Calculated properties

According to r²SCAN, Sc3CoSn3 in C2/m, monoclinic has a volume of the unit cell of 599.8 Å³ and a number of formula units Z of 4.